Computed values

| Crystal | Space group | Case | expt. | Theory | Calculated electronic band gap [eV] |
|---|---|---|---|---|---|
| KCaMoCl6 | P-31c | - | - | r2SCAN+U+rVV10 | 3.93 |
| Ca2ZnBi2 | #14 | - | - | HSE06 | 0.61 |
| Mn2VO6 | #136 | - | - | HSE06 | 1.21 |
| Sc2MgTiB4N2 | #166 | - | - | r2SCAN | 0.00 |
| zinc-blende ZnS | F-43m | - | band gap = 3.7 eV (sphalerite, 0 K) | HSE06 | 3.43 |
| Cd2OSe | I-42d | - | - | QSGW | 1.59 |
| Tl4Ge8S3 | #166 | - | - | HSE06 | 0.69 |
| SbAsS3 | #31 | - | SbAsS3 (amorphous): optical gap = 1.93 eV (film, 298 K, indirect allowed Tauc fit, as-prepared, optical transmission) | mTASK | 1.62 |
| NaAg2CeCl8 | P2/m | - | - | HSE06 | 0.30 |
| Ga2O3 | P63/mmc | - | Ga2O3 (phase not stated): band gap = 4.8 eV (native surface oxide on Ga) | r2SCAN | 2.85 |
| Sr2PtAlO6 | #166 | - | - | HSE06 | 0.00 |
| SrFeO(BO3) | #62 | - | - | r2SCAN+U | 2.33 |
| GeClBr | #12 | at 6 GPa | - | DSH | 3.11 |
| ordered Hg0.45Cd0.45Zn0.1Te0.2S0.8 | #3 | - | - | HSE06 | 1.07 |
| Mn2Pd8As | Immm | - | - | r2SCAN | 0.00 |
| MgBeO2 | Pmc21 | - | - | mBJ | 6.80 |
| C12H12N2Te2 | #2 | +3% uniaxial deformation along [001], cell otherwise fixed | - | r2SCANh | 2.15 |
| Li2Cu2F5 | #11 | - | - | HSE06 | 0.00 |
| Cu7Ge | #225 | - | - | HSE06 | 0.00 |
| Y2PdZn3Al4 | #115 | - | - | r2SCAN | 0.00 |
| ordered SnS0.2Se0.4Te0.4 | #107 | keeping the Pb5SSe2Te2 lattice | - | HSE06 | 0.56 |
| Ca5PaN5 | #12 | - | - | HSE06 | 0.82 |
| barium hexafluoroarsenate (Ba(AsF6)2) | #1 | - | - | GW (G0W0 from r2SCAN) | 11.04 |
| C14H6N2O4 | #2 | - | - | HSE06 | 2.43 |
| SrCu2SiS4 | #112 | - | SrCu2SiS4 (trigonal): band gap = 3.4 eV | mBEEF | 1.27 |
| Ir4AgGa3 | #123 | - | - | LDA | 0.00 |
| C15H14F2N2O | #18 | - | - | HSE06 | 4.72 |
| La2PTe | #160 | - | - | HSE06 | 0.00 |
| barium sulfate (BaSO4) | #215 | - | - | HSE06 | 6.94 |
| spinel iron orthogermanate | - | lattice parameters and atomic positions from r2SCAN+U | optical gap = 2.3 eV (spinel, single crystal, approximate, optical absorption edge) | r2SCANh | 1.56 |
| ordered Ta0.25Nb0.75 | #63 | keeping the TaW3 lattice | - | r2SCAN+SOC | 0.00 |
| Na4CrRh3S8 | R-3m | - | - | HSE06 | 2.18 |